La2Mn2O3Se2 (space group I4/mmm) by r²SCAN -> unit-cell volume 323.5 Å³, number of formula units Z 2, volume per atom 17.97 Å³
ZrNb3C4 (space group Pm-3m) by OFR2 -> unit cell volume 92.43 Å³, number of atoms in the cell 8